First-principles data

## 2H-TaS2 in P63/mmc
r2SCAN+D3(BJ) results
remark: doubtful: the average over energy may be far from the value at the Fermi level itself, and can even change the other way
electronic density of states near the Fermi level (within about 0.2 eV): 0.757 states/eV per atom

## TiMoN in P31m, trigonal
OFR2 results
electronic density of states near the Fermi level (within about 0.2 eV): 0.471 states/eV per atom

## Cs₂NaZnF₆ in Fm3̄m, cubic, 4 GPa
vdW-DF-C09 results
remark: doubtful: the average over energy may be far from the value at the Fermi level itself, and can even change the other way
electronic density of states near the Fermi level (within about 0.2 eV): 1.480 states/eV per atom

## MnCo7 in Fm-3m
r2SCAN results
electronic density of states near the Fermi level (within about 0.2 eV): 0.583 states/eV per atom
DOS spin polarization near EF: -52.62 %
maximum spin magnetic moment on a single atom: 3.223 Bohr magnetons

## Ti₂Cr in I4/mmm, tetragonal, +3% biaxial (001) strain at constant perpendicular cell length
SCAN results
electronic density of states near the Fermi level (within about 0.2 eV): 1.585 states/eV per atom
mean magnitude of the group velocity on the Fermi surface: 2.408 10⁵ m/s
strain-induced change in total energy: 25.90 meV atom⁻¹
average in-plane normal stress (+ tensile, − compressive): 8.925 GPa

## TaNbSi, (110)-oriented slab, ~9 Å slab cut parallel to {112} of the tetragonal parent structure, with W occupying the outermost Ta sites
HSE06 results
electronic density of states near the Fermi level (within about 0.2 eV): 0.539 states/eV per atom

## YScP₂ in R3̄m, rhombohedral
WC results
electronic density of states near the Fermi level (within about 0.2 eV): 0.127 states/eV per atom

## Ba₂Cu₂PSbF₂ in P4mm, tetragonal
r2SCAN results
electronic density of states near the Fermi level (within about 0.2 eV): 0.336 states/eV per atom

## La2IrPd in P21/m, (010) surface, 8.7 Å film
PBEsol results
electronic density of states near the Fermi level (within about 0.2 eV): 0.709 states/eV per atom

## CaAu2Si in R-3m, on the lattice of CaCu2Si
HSE12s results
electronic density of states near the Fermi level (within about 0.2 eV): 0.348 states/eV per atom
mean magnitude of the group velocity on the Fermi surface: 8.952 10⁵ m/s

## CrCu₃ in Pmmn, orthorhombic, lattice parameters set to CrRh₃ values
PBEsol results
electronic density of states near the Fermi level (within about 0.2 eV): 0.679 states/eV per atom
DOS spin polarization near EF: 22.46 %
maximum spin magnetic moment on a single atom: 3.221 Bohr magnetons

## BaAgBi in P-6m2
r2SCAN results
electronic density of states near the Fermi level (within about 0.2 eV): 0.048 states/eV per atom